When Ca2Co4Ge3P (P4mm) is calculated with r2SCAN, the orbital-resolved DOS at E_F for Ca 3d (eV⁻¹ per Ca atom) is 0.21, the orbital-resolved DOS at E_F for Co 3d (eV⁻¹ per Co atom) is 0.58, the orbital-resolved DOS at E_F for Ge 4s (eV⁻¹ per Ge atom) is 0.030, the orbital-resolved DOS at E_F for Ge 4p (eV⁻¹ per Ge atom) is 0.20 and the orbital-resolved DOS at E_F for P 3p (eV⁻¹ per P atom) is 0.23.
When PtPd6Zr (P4/mmm) is calculated with r2SCAN, the orbital-resolved DOS at E_F for Zr 4d (eV⁻¹ per Zr atom) is 0.44, the orbital-resolved DOS at E_F for Pd 4d (eV⁻¹ per Pd atom) is 0.62 and the orbital-resolved DOS at E_F for Pt 5d (eV⁻¹ per Pt atom) is 1.31.
We ran r2SCAN on Ca2RhPtP2 (Pmc21) and found that its orbital-resolved DOS at E_F for Ca 3d (eV⁻¹ per Ca atom) is 0.30, its orbital-resolved DOS at E_F for Rh 4d (eV⁻¹ per Rh atom) is 1.22, its orbital-resolved DOS at E_F for Pt 5d (eV⁻¹ per Pt atom) is 0.38 and its orbital-resolved DOS at E_F for P 3p (eV⁻¹ per P atom) is 0.72.
We ran r2SCAN on Cu3Se2 (R3m) and found that its orbital-resolved DOS at E_F for Cu 3d (eV⁻¹ per Cu atom) is 0.40 and its orbital-resolved DOS at E_F for Se 4p (eV⁻¹ per Se atom) is 0.70.